Calculated properties

r2SCAN with spin–orbit coupling gives p-type conduction in Hg<sub>3</sub>O<sub>2</sub>Cl<sub>2</sub> (space group P2<sub>1</sub>/c) (remark: The undoped crystal's own electrons and holes change the coefficient by 10 μV/K or more up to 10¹⁹ per cm³ at 600 K and up to 10²⁰ at 900 K, and the second set's often at heavier doping and lower temperature too. Those values, of which some even have their sign reversed, hang on the gap, and on giving electrons and holes the same relaxation time. r2SCAN usually makes a gap too narrow. HSE06 gives these bands a gap of 1.29 eV) a Seebeck coefficient (1e+18 cm⁻³ doping, 900 K) of -244 μV K⁻¹, a Seebeck coefficient (1e+19 cm⁻³ doping, 900 K) of -99 μV K⁻¹, a Seebeck coefficient (1e+20 cm⁻³ doping, 900 K) of 368 μV K⁻¹ and a Seebeck coefficient (1e+21 cm⁻³ doping, 900 K) of 206 μV K⁻¹.